With r2SCAN+rVV10, we obtain for Y$_{2}$PdTe (space group R3m) a formation energy relative to the convex hull of 73 meV per atom, a cohesive energy E$_{c}$ of 5.08 eV/atom, a D(E$_{F}$) of 0.32 per eV per atom, a bare Sommerfeld coefficient of 3.04 mJ/(mol K²), a D$_{calc}$ of 6.33 g/cm3 and an E$_{form}$ (SOC) of -1.162 eV/atom.
With DFT-r2SCAN, we obtain for LaIrPtGa$_{5}$ (space group Imm2) a formation energy relative to the convex hull of 51 meV per atom, a cohesive energy E$_{c}$ of 4.58 eV/atom, a D(E$_{F}$) of 0.30 per eV per atom, a bare Sommerfeld coefficient of 5.60 mJ/(mol K²), a D$_{calc}$ of 9.79 g/cm3 and an E$_{form}$ (SOC) of -0.705 eV/atom.
Calculations on Ta$_{2}$Pd$_{8}$Al (space group Immm) with DFT-r2SCAN yield a formation energy relative to the convex hull of 95 meV per atom, a cohesive energy E$_{c}$ of 5.24 eV/atom, a D(E$_{F}$) of 0.36 per eV per atom, a bare Sommerfeld coefficient of 9.2 mJ/(mol K²), a D$_{calc}$ of 12.09 g/cm3 and an E$_{form}$ (SOC) of -0.481 eV/atom.
Calculations on TmSb (space group Fm$\bar{3}$m) with r2SCAN+rVV10 (remark: 4f levels left out) yield a formation energy relative to the convex hull of 0.0 meV per atom, a D(E$_{F}$) of 0.11 per eV per atom, a bare Sommerfeld coefficient of 0.52 mJ/(mol K²), a D$_{calc}$ of 8.58 g/cm3 and an E$_{form}$ (SOC) of -1.324 eV/atom.
With PBEsol+DMFT, we obtain for the RuP$_{3}$(001) surface (space group P$\bar{1}$) (10.9 Å thick film) a Sommerfeld parameter γ of 2.272 mJ/(mol K²).
With DFT-r2SCAN, we obtain for Zr$_{2}$Co$_{2}$Si (space group Cmmm) a formation energy relative to the convex hull of 231 meV per atom, a cohesive energy E$_{c}$ of 5.48 eV/atom, a D(E$_{F}$) of 0.75 per eV per atom, a bare Sommerfeld coefficient of 8.85 mJ/(mol K²) and a D$_{calc}$ of 6.81 g/cm3.
With PBEsol+DMFT, we obtain for BaWNiAs2 (space group I-4m2) a Sommerfeld parameter γ of 9.770 mJ/(mol K²).
Calculations on Fe$_{12}$N$_{5}$ (space group P$\bar{3}$1m) with DFT-r2SCAN yield a formation energy relative to the convex hull of 94 meV per atom, a cohesive energy E$_{c}$ of 4.71 eV/atom, a D(E$_{F}$) of 0.60 per eV per atom, a bare Sommerfeld coefficient of 24.0 mJ/(mol K²) and a D$_{calc}$ of 7.07 g/cm3.
Calculations on MgZn3O4 (space group Cm) with DFT-r2SCAN yield a molar heat capacity at constant volume at 50 K of 26.4 J/(mol K), a molar heat capacity at constant volume at 100 K of 64.8 J/(mol K), a molar heat capacity at constant volume at 200 K of 123.2 J/(mol K), a molar heat capacity at constant volume at 298 K of 156.0 J/(mol K), a molar heat capacity at constant volume at 600 K of 186.4 J/(mol K) and a molar heat capacity at constant volume at 1000 K of 194.4 J/(mol K).
With PBEsol+DMFT, we obtain for the NbNi$_{2}$Al(110) surface (space group P4/mmm) (5.9 Å thick film) a Sommerfeld parameter γ of 8.648 mJ/(mol K²).
With DFT-r2SCAN, we obtain for Ca$_{2}$Pt$_{3}$ZnSi$_{4}$ (space group P$\bar{4}$m2) a formation energy relative to the convex hull of 0.0 meV per atom, a cohesive energy E$_{c}$ of 5.01 eV/atom, a D(E$_{F}$) of 0.35 per eV per atom, a bare Sommerfeld coefficient of 8.3 mJ/(mol K²), a D$_{calc}$ of 8.04 g/cm3 and an E$_{form}$ (SOC) of -0.865 eV/atom.
Calculations on scheelite-type YVO$_{4}$ with DFT-r2SCAN yield a vibrational contribution to the entropy at 50 K of 4.2 J/(mol K), a vibrational contribution to the entropy at 100 K of 23.4 J/(mol K), a vibrational contribution to the entropy at 200 K of 69.0 J/(mol K), a vibrational contribution to the entropy at 298 K of 108.6 J/(mol K), a vibrational contribution to the entropy at 600 K of 196.2 J/(mol K) and a vibrational contribution to the entropy at 1000 K of 268.2 J/(mol K).
Calculations on CaZrNi$_{2}$As$_{2}$ (space group P6$_{3}$/mmc) with DFT-r2SCAN yield a formation energy relative to the convex hull of 0.0 meV per atom, a cohesive energy E$_{c}$ of 4.77 eV/atom, a D(E$_{F}$) of 0.36 per eV per atom, a bare Sommerfeld coefficient of 5.04 mJ/(mol K²) and a D$_{calc}$ of 6.29 g/cm3.
Calculations on HfW$_{2}$O$_{6}$ (space group P2$_{1}$/c) with PET-MAD, harmonic, on a structure that the potential relaxed and DFT didn't yield an upper edge divided by lower edge of the lowest-frequency gap in the phonon spectrum computed with a machine-learning force field (1 without a gap) of 1.04, an E$_{ZP}$ (ML potential) of 68.1 meV per atom and a S$_{vib}$ (298 K, MLIP) of 166.5 J/(mol K).
Calculations on HfTi$_{2}$Pt$_{4}$Sb$_{4}$ (space group I$\bar{4}$2m) with DFT-r2SCAN yield a molar heat capacity at constant volume at 50 K of 89 J/(mol K), a molar heat capacity at constant volume at 100 K of 185 J/(mol K), a molar heat capacity at constant volume at 200 K of 245 J/(mol K), a molar heat capacity at constant volume at 298 K of 261 J/(mol K), a molar heat capacity at constant volume at 600 K of 271 J/(mol K) and a molar heat capacity at constant volume at 1000 K of 273 J/(mol K).
Calculations on Cu14AuSn (space group Amm2) with DFT-r2SCAN yield a formation energy relative to the convex hull of 66 meV per atom, a cohesive energy E$_{c}$ of 3.78 eV/atom, a D(E$_{F}$) of 0.33 per eV per atom, a bare Sommerfeld coefficient of 12.5 mJ/(mol K²), a D$_{calc}$ of 9.94 g/cm3 and an E$_{form}$ (SOC) of 0.046 eV/atom.
Calculations on Mo3InO9 (space group P6mm) (+3.6% uniaxial strain along [0001], other dimensions held) with PBEsol+DMFT yield a Sommerfeld parameter γ of 36.13 mJ/(mol K²).
Calculations on IrPtSb$_{4}$ (space group P2$_{1}$/c) with DFT-r2SCAN yield a formation energy relative to the convex hull of 59 meV per atom, a cohesive energy E$_{c}$ of 4.25 eV/atom, a D(E$_{F}$) of 0.58 per eV per atom, a bare Sommerfeld coefficient of 8.16 mJ/(mol K²), a D$_{calc}$ of 10.69 g/cm3 and an E$_{form}$ (SOC) of -0.413 eV/atom.
Calculations on EuZn$_{2}$Sb$_{2}$ (space group P$\bar{3}$m1) with r2SCAN+rVV10 yield a formation energy relative to the convex hull of 0.0 meV per atom, a cohesive energy E$_{c}$ of 2.86 eV/atom, a D(E$_{F}$) of 0.12 per eV per atom, a bare Sommerfeld coefficient of 1.40 mJ/(mol K²), a D$_{calc}$ of 6.75 g/cm3 and an E$_{form}$ (SOC) of -0.589 eV/atom.
With DFT-r2SCAN, we obtain for CaYZnAl (space group P4mm) a formation energy relative to the convex hull of 64 meV per atom, a cohesive energy E$_{c}$ of 3.14 eV/atom, a D(E$_{F}$) of 0.46 per eV per atom, a bare Sommerfeld coefficient of 4.36 mJ/(mol K²) and a D$_{calc}$ of 3.82 g/cm3.
With a learned potential, harmonic, on a structure that the potential relaxed and DFT didn't, we obtain for Ba$_{2}$As$_{2}$O$_{7}$ (space group P$\bar{1}$) an upper edge divided by lower edge of the lowest-frequency gap in the phonon spectrum computed with a machine-learning force field (1 without a gap) of 1.08, an E$_{ZP}$ (ML potential) of 67.4 meV per atom and a S$_{vib}$ (298 K, MLIP) of 261 J/(mol K).
With DFT-r2SCAN, we obtain for La$_{2}$ScZnO (space group P4/mmm) a formation energy relative to the convex hull of 84 meV per atom, a cohesive energy E$_{c}$ of 4.60 eV/atom, a D(E$_{F}$) of 0.82 per eV per atom, a bare Sommerfeld coefficient of 9.70 mJ/(mol K²) and a D$_{calc}$ of 5.88 g/cm3.
Calculations on TaZrVN$_{3}$ (space group P$\bar{6}$) (with the lattice vectors of TaNbVN$_{3}$) with PBEsol+DMFT yield a Sommerfeld parameter γ of 5.580 mJ/(mol K²).
With PBEsol+DMFT, we obtain for RuWCo$_{2}$ (space group Pmm2) (1/1 superlattice) a Sommerfeld parameter γ of 14.232 mJ/(mol K²).